monoclinic NbZrTe4 [C2/m, #12] by r²SCAN+rVV10 => energy above the convex hull 47 meV per atom, E_coh 4.55 eV/atom, electronic density of states at the Fermi level N(E_F) 0.54 per eV per atom, γ_band 7.56 mJ/(mol K²), ρ 6.68 g cm⁻³, energy of formation including the spin-orbit interaction -0.751 eV/atom